Simulation summary

When rock salt MgS is calculated with DFT (r2SCAN), the mean linear thermal expansion coefficient at 300 K is 14.92 10⁻⁶/K, the mean Grüneisen parameter at 300 K is 1.700, the heat capacity at constant pressure at 300 K is 45.90 J/(mol K) and the entropy at 298.15 K is 49.68 J/(mol K). Experiment gives it a linear thermal expansion coefficient of 14.6 10⁻⁶/K (cubic), a heat capacity of 45.6 J/(mol K) (298 K) and a standard entropy of 50.33 J/(mol K) (298.15 K).
We ran DFT (r2SCAN) on PdSn2 (Fm-3m) and found that its mean linear thermal expansion coefficient at 300 K is 13.67 10⁻⁶/K, its mean Grüneisen parameter at 300 K is 2.050, its heat capacity at constant pressure at 300 K is 75.60 J/(mol K) and its entropy at 298.15 K is 128.16 J/(mol K).
We ran DFT (r2SCAN) on cubic Hf<sub>4</sub>GeC<sub>3</sub> (Pm-3m) and found that its mean linear thermal expansion coefficient at 300 K is 9.559 10⁻⁶/K, its mean Grüneisen parameter at 300 K is 2.370, its heat capacity at constant pressure at 300 K is 171.28 J/(mol K) and its entropy at 298.15 K is 207.20 J/(mol K).
When cubic RhNi<sub>3</sub>Si<sub>8</sub> (Pm-3m) is calculated with PET-OMAD-S (machine-learned potential), the mean linear thermal expansion coefficient at 300 K is 9.971 10⁻⁶/K, the mean Grüneisen parameter at 300 K is 1.770, the heat capacity at constant pressure at 300 K is 260.8 J/(mol K) and the entropy at 298.15 K is 257.6 J/(mol K).
We ran PET-OMAD-S (machine-learned potential) on Mo6AlGe (Pm-3) and found that its mean linear thermal expansion coefficient at 300 K is 6.075 10⁻⁶/K, its mean Grüneisen parameter at 300 K is 1.655, its heat capacity at constant pressure at 300 K is 183.12 J/(mol K) and its entropy at 298.15 K is 211.28 J/(mol K).
We ran PET-OMAD-S (machine-learned potential) on cubic Ru (Fm-3m) and found that its mean linear thermal expansion coefficient at 300 K is 7.340 10⁻⁶/K, its mean Grüneisen parameter at 300 K is 2.466, its heat capacity at constant pressure at 300 K is 23.89 J/(mol K) and its entropy at 298.15 K is 30.32 J/(mol K). When Ru (P63/mmc) is measured, the heat capacity is 25 J/(mol K) (291 K). When Ru (hcp, P63/mmc) is measured, the linear thermal expansion coefficient is 6.4 10⁻⁶/K and the standard entropy is 28.9 J/(mol K) (298 K).
We ran DFT (r2SCAN) on chalcopyrite CdGeP2 (I-42d) and found that its mean linear thermal expansion coefficient at 300 K is 5.448 10⁻⁶/K, its mean Grüneisen parameter at 300 K is 0.738, its heat capacity at constant pressure at 300 K is 89.24 J/(mol K) and its entropy at 298.15 K is 119.56 J/(mol K). In the lab, it shows a linear thermal expansion coefficient of 3.2 10⁻⁶/K (300 K) and a standard entropy of 135.6 J/(mol K).